At the r2SCAN level, the 99Ru Mössbauer parameters of hexagonal Sc3Ru3GeAs2 (P-62m, no. 189) shows a Ru isomer shift relative to Ru metal of -0.46 mm/s, a quadrupole coupling eQV_zz at the Ru site of 0.21 mm/s, an EFG tensor eigenvalue Vzz for Ru of 2.71 ×10²¹ V/m² and an asymmetry parameter η of the Ru EFG tensor of 0.23.

According to r2SCAN, the 99Ru Mössbauer parameters of monoclinic La8NiRuRh2 (P2/m, no. 10) has a Ru isomer shift relative to Ru metal of 0.42 mm/s, a quadrupole coupling eQV_zz at the Ru site of -0.38 mm/s, an EFG tensor eigenvalue Vzz for Ru of -4.89 ×10²¹ V/m² and an asymmetry parameter η of the Ru EFG tensor of 0.94.